DFT results

Bi2OS2 (P4/nmm) was studied in rVV10, where its minimum optical phonon frequency ω_min at the Γ point (imaginary modes negative) equals 23.91 1/cm.

Within hybrid DFT (HSE06), an AgCuIn2Te2Se2(110) slab (C2) (Te-terminated, with In beneath, from the bulk band edges) is found to have a surface IP of 5.42 eV.

spinel Ni3S4 was studied in DFT (r2SCAN), where its ε2^inter(3 eV) equals 10 and its ε2^inter(5 eV) equals 4.3.

a post-perovskite CaPtO3(100) slab (CaPtO3-terminated, with CaPtO3 beneath) was studied in DFT (r2SCAN), where its direction-averaged surface stress (tensile positive) equals -0.2 N/m.

MnGa (P213) (at 15 GPa) was studied in DFT (r2SCAN), where its minimum optical phonon frequency ω_min at the Γ point (imaginary modes negative) equals 81.26 1/cm.

An O substitutional on P in Ba3In2P4 (C2/c) (site 8f at 0.16 0.09 0.57) was studied in r2SCAN+rVV10 with HSE06 band edges, where its unpaired-electron count n_unp at a net charge of +1 equals 0.00, its unpaired-electron count n_unp at a net charge of 0 equals 1 and its unpaired-electron count n_unp at a net charge of -1 equals 0.00.

RbPO3 (Pnma) was studied in DFT (r2SCAN), where its m*h,b equals 3.6 m_e, its mh* along c equals 13 m_e and its mh* along a equals 14 m_e.

Th(SO4)(OH)2 (Pnma) was studied in DFT (r2SCAN), where its calculated Eg^dir (with SOC) equals 5.75 eV.

Within DFT (r2SCAN), a film of a-YO0.91N0.39 on Ga2AsP (remark: a learned potential made the glass; this method failed its lab check) is found to have an insulator density of 4.781 g/cc and an insulator's high-frequency relative permittivity ε∞ of 4.551.

Ca6Ag3Zn (P2_1/m) was studied in DFT (r2SCAN), where its plasma frequency ωp equals 2.58 eV, its rms electron group velocity at EF equals 3.42 ×10⁵ m/s, its electrical resistivity times electron MFP equals 28.1 ×10⁻¹⁶ Ω m², its smallest principal plasma frequency equals 2.33 eV, its Drude plasma energy (maximum over directions) equals 2.82 eV and its resistivity scaling figure of merit ρλ for the best axis equals 23.8 ×10⁻¹⁶ Ω m².

Within DFT (r2SCAN), Ti4InSiN2 (P-6m2) is found to have a Ti 3d partial density of states at the Fermi level per eV per Ti atom of 0.90, an In 5s partial density of states at the Fermi level per eV per In atom of 0.008, an In 5p partial density of states at the Fermi level per eV per In atom of 0.13, a Si 3p partial density of states at the Fermi level per eV per Si atom of 0.21 and a N 2p partial density of states at the Fermi level per eV per N atom of 0.048.

Y8As3PS3 (R-3m) was studied in DFT (r2SCAN), where its cell volume per atom equals 24.1 Å3/atom.

Within r2SCAN+rVV10, TaTe4I (P-1) is found to have a cell volume per atom of 32.7 Å3/atom.

Within DFT (r2SCAN), a self-trapped hole in Y4Ti3GeO14 (R-3m) is found to have a self-trapping energy EST of 0.52 eV, an energy level above the valence band maximum of 1.61 eV, a distortion energy E_dist of 1.09 eV and a hopping activation energy Ea of 0.27 eV.

SrIrZn (Imma) was studied in DFT (r2SCAN), where its Sr 4d partial density of states at the Fermi level per eV per Sr atom equals 0.41, its Ir 5d partial density of states at the Fermi level per eV per Ir atom equals 0.74 and its Zn 3d partial density of states at the Fermi level per eV per Zn atom equals 0.014.

Cu2FeSnSe4 (I-42m) was studied in DFT (r2SCAN), where its one-dimensional rms displacement of Cu atoms at 0 K equals 0.054 Å, its one-dimensional rms displacement of Fe atoms at 0 K equals 0.048 Å, its one-dimensional rms displacement of Sn atoms at 0 K equals 0.039 Å and its one-dimensional rms displacement of Se atoms at 0 K equals 0.043 Å.